Computed values

[PET-OMat-S (machine-learned potential)] tetragonal TiNi2Si2 in P4/mbm: unit cell volume = 123.2 Å³, number of formula units Z = 2
[r²SCAN] monoclinic CsRbThGeS4 in P2/m: unit cell volume (8 atoms) = 235.3 Å³
[r²SCAN] orthorhombic Sr2Th4H13 in Pmm2: unit cell volume = 255.0 Å³, number of formula units Z = 1
[GGA-PBEsol] monoclinic BaAgAl2 in C2/m: unit cell volume (Z = 2) = 207.5 Å³